Computed values

With r2SCAN+rVV10, we obtain for non-crystalline O-Zn-Sn (28.6 at.% Zn and 14.3 at.% Sn, balance O) (remark: a learned potential made the glass) an average Z*(O) of -2.06 e, an average Z*(Sn) of 3.95 e and an average Z*(Zn) of 2.16 e.

Calculations on C22H32N2O5 (P1) with r2SCAN+rVV10 yield an electron effective mass m* of 3.40 mₑ.

Calculations on calcium selenide (#160) with GGA-PBEsol yield a calculated minimum direct energy gap of 2.684 eV. Experiment gives CaSe (NaCl structure, Fm-3m) a smallest direct gap of 4.9 eV (2 K, at X).

With r²SCAN, we obtain for Mo9NiSi6 (I-42m) a Mo 4d partial density of states at the Fermi level per eV per Mo atom of 0.72, a Ni 3d partial density of states at the Fermi level per eV per Ni atom of 0.65 and a Si 3p partial density of states at the Fermi level per eV per Si atom of 0.10.

With PET-MAD-S 1.6+D3(BJ) (machine-learned potential), we obtain for Na4Be4As3P (#44) a compression modulus of 48 GPa.

Calculations on LiCuO2 (#227) with HSE06 yield a largest site-resolved magnetic moment of 1.08 μ_B, a magnetisation μ_0M of 0.69 T and a magnetic energy difference ΔE = E_other − E_FM (lowest-energy other order) of 25 meV per magnetic atom.

With r²SCAN, we obtain for CaBiGaB2O7 (#35) (at 600 K) a median mean free path of heat carriers of 7.9 nm, a median v_g of heat-carrying phonons of 2.7 km/s and a thermal-conductivity-weighted median phonon lifetime of 2.1 ps.

With r²SCAN, we obtain for U3Fe2C5 (#139) a real part of the dielectric function at 633 nm of 3.5 and an imaginary permittivity ε″ at 633 nm of 19.

Calculations on Sr2Zr3O8 (#12) with RS-DDH yield a calculated minimum direct energy gap of 6.734 eV.

Calculations on Rh8Pt2Sn (#12) with r²SCAN yield a density of electronic states at ε_F of 1.26 per eV per atom.

Calculations on O substituting for Te in BiSiTe3 (#148) with r2SCAN+rVV10 with HSE06 band edges yield a (0/−) defect level above the top of the valence band of 1.14 eV and a (0/−) defect level below the bottom of the conduction band of 0.10 eV.

With v2-sregTM, we obtain for Co3Ge2 (#166) a total magnetic moment per atom of 0.27 μ_B/atom.

Calculations on Bi2AsS2 (#12) with HSE06+SOC yield a S (undoped, τ ∝ 1/DOS, 300 K) of 129 uV/K, a S (undoped, τ ∝ 1/DOS, 600 K) of 79 uV/K and a S (undoped, τ ∝ 1/DOS, 900 K) of 50 uV/K.

Calculations on Rb3PaPu3Se8 (#166) with r2SCAN+rVV10 yield a formation energy from the elements of -1.79 eV atom⁻¹.

Calculations on rhombohedral bismuth ferrite (#161) (+5.4% shear strain between [0001] and [11-20]) with r2SCAN+rVV10 yield an electron effective mass m* of 3.16 mₑ.

With r²SCAN, we obtain for Cu2MnTe4 (Imma) a Cu 3d orbital occupancy per atom of 9.7, a band center ε_3d − E_F of occupied Cu states of -3.03 eV, a Mn 3d orbital occupancy per atom of 5.5, a band center ε_3d − E_F of occupied Mn states of -3.40 eV, a Te 5s orbital occupancy per atom of 1.9 and a band center ε_5s − E_F of occupied Te states of -11.45 eV.

With an estimate of Ce³⁺'s light (r2SCAN+U ΔSCF and a learned potential's force constants), we obtain for Na2Ba5Mg3H18 (#148) an estimated Ce³⁺ Stokes shift of 0.34 eV and an estimated PL linewidth of each Ce(III) doublet component at T = 300 K of 288 meV.

With HSE06+SOC, we obtain for Ge3As2Se6 (#166) a S (undoped, 600 K) of 42 uV/K and a S (undoped, 900 K) of 31 uV/K.

Calculations on Pt2CuGa (#65) with r²SCAN yield a formation energy from the elements of -0.48 eV atom⁻¹.

Calculations on VRh2Be (#225) with GGA-PBEsol yield a compression modulus of 244 GPa.

With r2SCAN+rVV10 shifted to the HSE06 gap, we obtain for Rb3NaCe2Se6 (#12) a calculated absorption onset energy minus bandgap of 0.12 eV, a threshold energy for direct absorption of 10 per micrometer of 2.24 eV, a linear absorption coefficient (direct transitions, 589 nm) of 0.12 per μm and an ideal PCE at 0.5 μm absorber thickness (direct transitions only) of 18.5 %.

With r²SCAN, we obtain for PdAu2Zn2 (#166) (-1.5% biaxial strain in the (0001) plane) a lowest zone-centre optic mode frequency (negative when imaginary) of 97.69 cm^-1.

With r2SCAN+rVV10 shifted to the HSE06 gap, we obtain for KSrLaBr6 (#163) a refractive index n (λ → ∞) of 1.70, an ε_∞ of 2.88, a refractive index n (λ = 589 nm) of 1.72, an optical birefringence (λ → ∞) of 0.021, a Δn(589 nm) of 0.022 and an Abbe number V_d of 36.

With HSE06, we obtain for BaMn3Ti18O38 (#2) a calculated minimum direct energy gap of 1.06 eV.

With HSE06, we obtain for Mg6AgGa2 (#189) (remark: doubtful: it includes the strain energy of another functional's geometry) a formation energy from the elements of -0.15 eV atom⁻¹.

With Boltzmann equation in PET-MAD, on a structure that the potential relaxed and DFT didn't, we obtain for Si2ON2 (Cmc21) (temperature: 300) a κ_C/(κ_P + κ_C) at 300 K (phonon BTE, ML potential) of 0.30 %, a 4ph share of the total scattering rate of heat-carrying phonons at 300 K (phonon BTE with an ML potential) of 5.1 %, a thermal-conductivity-weighted median phonon mean free path at 300 K from the BTE with a machine-learning interatomic potential of 185.0 nm, a κ_ph(300 K) along a from Boltzmann transport with a machine-learned force field of 73.60 W m-1 K-1, a bb component of the lattice thermal conductivity tensor at 300 K (BTE with MLIP force constants) of 82.78 W m-1 K-1 and a c-axis lattice thermal conductivity at 300 K from the Boltzmann transport equation with a machine-learned potential of 86.47 W m-1 K-1.

With r2SCAN+rVV10, we obtain for C7H7N2O8Pr (#2) an average net Bader charge per Pr atom of 2.35 e, an average net Bader charge per C atom of 1.08 e, an average net Bader charge per O atom of -1.27 e, an average net Bader charge per N atom of -1.29 e and an average net Bader charge per H atom of 0.41 e.

With r²SCAN, we obtain for the (010) surface of IrCuB (#43) a WF of 5.25 eV.

With r²SCAN, we obtain for Y2Ni15Zn2 (#166) a mean Bader atomic volume of yttrium of 14.0 Å³, a mean Bader atomic volume of nickel of 12.4 Å³ and a mean Bader atomic volume of zinc of 11.6 Å³.

With PBEsol+DMFT, we obtain for PtNi8 (#139) a highest long-lived on-site d-electron moment in the paramagnetic (PM) phase of 0.330 μ_B, a highest instantaneous on-site magnetic moment of the d electrons of 1.046 μ_B and an effective mass enhancement of 2.151.

With HSE06, corrected for spin-orbit coupling, we obtain for α-Bi2O2(SeO3) a formation energy from the elements of -0.95 eV atom⁻¹. When it is measured, the formation enthalpy is -959.49 kJ/mol (298.15 K, solution reaction calorimetry).

Calculations on Ni2Se3 (#148) (-1% biaxial strain in the (0001) plane) with HSE06 yield a density of states within about 0.2 eV of the Fermi energy of 0.333 states/eV per atom.